First-principles data

With r2SCAN+U+rVV10, we obtain for MnAl2Br2Cl6 [C2/m] an electric field gradient Vzz at Mn of -1.65 ×10²¹ V/m², an EFG asymmetry (Mn) of 0.53, a Mn quadrupolar coupling constant CQ (absolute value) of 13.2 MHz, a frequency of the uppermost Mn NQR line of 3.77 MHz, an electric field gradient Vzz at Al of -1.85 ×10²¹ V/m² and an EFG asymmetry (Al) of 0.31.

Calculations on IrLaCaSr2 [P4/mmm] with r2SCAN meta-GGA yield a λ at the reflectance dip of 520 nm and a dip reflectance of 46 %.

With r2SCAN meta-GGA, we obtain for the Al4Co5Ge(001) surface [P4/mmm] a workfunction of 4.7 eV.

With HSE06 hybrid DFT, we obtain for CS2 [Pa-3] an electron band mass of 1.94 m0.

Calculations on a vanadium-on-Zn substitution in ZnY2S4 [Pnma] with r2SCAN with HSE06 band edges (remark: further charges may be stable) yield a (+3/+2) charge transition level above the VBM of 0.30 eV, a (+3/+2) charge transition level below the CBM of 3.08 eV, a (+2/+1) charge transition level above the VBM of 0.66 eV, a (+2/+1) charge transition level below the CBM of 2.72 eV, a (+1/0) charge transition level above the VBM of 1.98 eV and a (+1/0) charge transition level below the CBM of 1.40 eV.

With r2SCAN meta-GGA, we obtain for PbCs2O3 [Cmcm] an energy above hull (E_hull) of 0.0 meV/atom, a cohesive energy of 3.47 eV/atom, a calculated density of 6.37 g/cc and a ΔEf with SOC of -1.320 eV/atom.

Calculations on WBC [P2/c] (2 + 2 superlattice) with r2SCAN+SOC yield an enthalpy of formation of 0.2 eV/atom.

Calculations on BaCd2 [Imma] with r2SCAN meta-GGA yield an average Bader volume per Ba atom of 30.8 Å^3 and an average Bader volume per Cd atom of 32.3 Å^3.

With SevenNet-0 (machine-learned potential), we obtain for Zn2PbO4 [Fd-3m] (on the lattice of Ni2PbO4) a lowest ω_opt(Γ) (< 0 if imaginary) of 87.94 cm^-1.

With HSE06 hybrid DFT, we obtain for CdZnBeS2Se [P21] an enthalpy of formation of -0.9 eV/atom.

Calculations on GaIrS [Pmn21] with mBJ yield a directionally averaged hole effective mass (harmonic mean) of 0.375 m0.

With r2SCAN shifted to the HSE06 gap, we obtain for Ti4Tl2O9 [C2/m] an index of refraction along b at a wavelength of 589 nm of 2.28, a RI at 589 nm (vibration direction 35° from a) of 2.32 and an index of refraction at 589 nm for light polarized 18° from the c-axis of 2.39.

With r2SCAN+rVV10, we obtain for GeP [R3m] (at 300 K) a lattice contribution to the thermal conductivity along a within one grain of size 100 nm of 25 W/m·K, a grain-interior phonon thermal conductivity parallel to b at 100 nm grain size of 25 W/m·K and a lattice contribution to the thermal conductivity along c within one grain of size 100 nm of 1.1 W/m·K.

With r2SCAN meta-GGA, we obtain for Mn2FeAl [Pmm2] an atomic volume of 13 Å3/atom.

With r2SCAN meta-GGA, we obtain for AgBO2 [Cc] a high-frequency edge of the phonon DOS of 1489 cm^-1, a frequency of the highest longitudinal optical (LO) mode at the Γ point of 1489 cm^-1, an average phonon frequency of 510 cm^-1, a Debye characteristic temperature from the first moment of the phonon spectrum of 979 K, a maximum phonon gap of 113 cm^-1 and a vibrational zero-point energy of 94.9 meV/atom.

With r2SCAN meta-GGA, we obtain for Al9Fe2Sr [P6/mmm] a bulk resistivity times mean free path along the axis where the product is largest of 36.3 ×10⁻¹⁶ Ω m².

With r2SCAN meta-GGA, we obtain for AlAu4AgSc2 [R-3m] an atomic volume of 18 Å3/atom.

Calculations on a Sb-on-Ge substitution in alpha-cristobalite GeO2 (1 in 8) with PBEsol+D3(BJ) yield a total spin magnetic moment of the cell of 1 μ_B and a maximum spin magnetic moment on a single atom of 0.212 μ_B.

With r2SCAN meta-GGA, we obtain for Ta3B4 [Immm] a calculated SOC-corrected band gap of 0.00 eV.

With r2SCAN meta-GGA, we obtain for In3Pt2NiSc3 [P-62m] an incompressibility of 117 GPa.

Calculations on Sc5Sb3S [P63/mcm] with PET-OMAD-S (machine-learned potential) (remark: without LO-TO splitting) yield a highest phonon wavenumber at q = 0 (without LO–TO splitting) of 391 cm^-1.

Calculations on KFeH2P2O6 [P63mc] with r2SCAN+U yield an elastic constant C11 of 179 GPa, an elastic constant C12 of 61.2 GPa, an elastic constant C13 of 22.8 GPa, an elastic constant C33 of 47.0 GPa and an elastic constant C44 of 14.7 GPa.

Calculations on amorphous Co50Ti50 (at.%) with r2SCAN meta-GGA (remark: a learned potential made the glass; this method failed its lab check) yield a phonon contribution to the thermal conductivity at room temperature of 0.90 W/m·K.

With r2SCAN + SOC, we obtain for Fe3Co4Ge2 [P-3m1] a total spin magnetisation (μ₀M_spin) of 1.62 T.

With HSE06 + SOC, we obtain for holes in weberite-type GaMgAg2F7 (remark: The holes are so heavy that they may hop rather than move in bands, which the calculation assumes) a (PF/τ)_max (300 K) of 3.3 ×10¹⁰ W/(m K² s), a (PF/τ)_max (600 K) of 3.1 ×10¹⁰ W/(m K² s) and a (PF/τ)_max (900 K) of 3.0 ×10¹⁰ W/(m K² s).

With r2SCAN meta-GGA, we obtain for NbCo4In [F-43m] an electronic density of states at the Fermi level N(EF) of 0.96 per eV per atom.

With r2SCAN meta-GGA, we obtain for ZnIn14Sn [P4/mmm] a real part of the dielectric function at 633 nm of -42 and an absorptive part ε2 of the complex permittivity for 633 nm light of 17.

Calculations on PtPd3Ca4 [P4/mmm] with r2SCAN meta-GGA yield a bulk resistivity times mean free path along the axis where the product is largest of 24.3 ×10⁻¹⁶ Ω m².

With r2SCAN + SOC, we obtain for holes in perovskite KZnF3 [Pm-3m] a Seebeck coefficient S at T = 900 K and doping concentration 1e+18 cm⁻³ of 810 μV K⁻¹, a Seebeck coefficient S at T = 900 K and doping concentration 1e+19 cm⁻³ of 612 μV K⁻¹, a Seebeck coefficient S at T = 900 K and doping concentration 1e+20 cm⁻³ of 413 μV K⁻¹ and a Seebeck coefficient S at T = 900 K and doping concentration 1e+21 cm⁻³ of 214 μV K⁻¹.

Calculations on Be2B2O5 [Cmc21] (temperature: 300) with r2SCAN meta-GGA yield a lattice contribution to the c-axis thermal conductivity at room temperature from Boltzmann transport theory at the r2SCAN level of 32.91 W/m·K.

Calculations on Pt4Ti3 [I4/mmm] with r2SCAN meta-GGA yield an enthalpy of formation of -0.9 eV/atom.

Calculations on Cu3Pd4Ni [Im-3m] with r2SCAN meta-GGA yield a calculated density of 10.59 g/cc, an E_compound − E_competing phases of 16 meV/atom, a cohesive energy of 4.17 eV/atom and an electronic density of states at the Fermi level N(EF) of 0.39 per eV per atom.